DFT results

1. tetragonal CuHfZr in P4/mmm, No. 123, using the HfTiCu cell parameters: hybrid DFT (HSE06) N(E) within ~0.2 eV of EF 0.382 states/eV per atom
2. hexagonal Ge₄HfRh₆ in P6̄m2, No. 187: DFT (r2SCAN) abs. cross section per particle volume (small sphere in water, 400–700 nm) 13 μm²/μm³, abs. cross section per particle volume (small sphere in water, 700–1350 nm) 4.7 μm²/μm³
3. orthorhombic AlCu₄Si in Cmcm, No. 63: DFT (r2SCAN) color coordinate L* 83, CIELAB a* (+ red, − green) -2, CIELAB b* 5, CIE 1976 a,b chroma 6
4. Zn₃Al on amorphous zirconia: DFT (r2SCAN) (remark: a learned potential made the glass) work function of the separated electrode 4.203 eV, unrelaxed work of adhesion 1.380 J m⁻²
5. rhombohedral PtCoO₂(0001) on a tetragonal CuBSe₂(110) substrate: r²SCAN+rVV10 (remark: this method failed a lab check: work of separation) ideal work of separation (W_sep) 3.21 J m⁻²
6. NaPbInF6 in P42nm: DFT (r2SCAN) effective mass of electrons 1.50 m_e
7. La4Sb2N in I4/mmm: r²SCAN+rVV10 distance between the nearest lanthanum and nitrogen atoms 2.45 Å, distance between the nearest lanthanum and antimony atoms 3.28 Å
8. cubic rhodium(111) contact on cubic sodium iodide (100): r²SCAN+rVV10 with HSE06 band edges (remark: this method failed a lab check: a barrier's change between two metals on one substrate) Schottky barrier height for electrons 1.64 eV, Schottky barrier height for holes 2.82 eV
9. tetragonal Ca₂Ge₄MgZn₃ in P4̄m2, No. 115: DFT (r2SCAN) average interband contribution to Im(ε) in the 800–2500 nm range 11
10. InNTi₂ MAX phase, substitutional Ta on the Ti site, 1 in every 16 substituted: hybrid DFT (HSE06) (remark: doubtful: the cell isn't fully relaxed) N(E) within ~0.4 eV of EF 0.341 states/eV per atom
11. hexagonal CuGe₂Mg₃Sc₃ in P6̄2m, No. 189: DFT (r2SCAN) incompressibility 79 GPa
12. hexagonal Hf₃ScZr₂(101̄1) slab in P6̄2m, No. 189: DFT (r2SCAN) surface energy 2.04 J m⁻²